Computed values

We ran PET-MAD-S 1.6 (machine-learned potential) on hexagonal Ge₃C [P6₃mc, No. 186] and found that its elastic constant C44 is 52.41 GPa, its ν (Hill average) is 0.242, its HV (empirical estimate) is 8.960 GPa, its isotropic aggregate VP is 5.583 km/s, its isotropic aggregate VS is 3.255 km/s and its elastic-constant Debye temperature TD is 417.7 K.
We ran r2SCAN+rVV10 on monoclinic Ga₂CdBr₂Cl₂ [C2/m, No. 12] and found that its formation energy from the elements is -0.87 eV per atom.
When orthorhombic PtPd₂Co₂ [Cmcm, No. 63] is calculated with r²SCAN (remark: with spin-orbit coupling), the decomposition energy (negative if stable) is 31 meV per atom.
When monoclinic IrTiSr₂O₆ [C2/m, No. 12] (T = 600 K) is calculated with r²SCAN (remark: metallic, and in good metals electrons carry most of the heat; the lattice part leaves out scattering by electrons, so may be too high), the lattice thermal conductivity (κl) along [100] is 2.3 W/m-K, the κL along b is 2.4 W/m-K and the phonon thermal conductivity parallel to c is 2.4 W/m-K.
We ran r2SCAN + SOC on triclinic C₂₂H₃₂N₂O₁₁ [P1, No. 1] and found that its spin splitting ΔEVB is 1 meV and its spin splitting ΔCB is 0.00 meV.
When amorphous Fe64Co18B10P8 is calculated with r²SCAN (remark: a learned potential made the glass), the density is 7.49 g/cm^3.
When CdSe(0001) with a Ru overlayer is calculated with r2SCAN with HSE06 band edges (remark: this method failed a lab check: a barrier's change between two contacts on one III–V crystal; this method failed a lab check: a barrier's change between two nitrides or other such compounds on Si or Ge), the Schottky barrier Φn is -0.531 eV and the Schottky barrier Φp is 1.95 eV.
When weberite-type AlNiNa₂F₇ is calculated with HSE06, the electronic contribution to the dielectric constant is 1.95, the n is 1.40, the double refraction is 0.011, the optical reflectivity at photon energies below Eg is 0.027 and the electronic part of the polarisability (αel) is 7.40 Å³ per formula unit.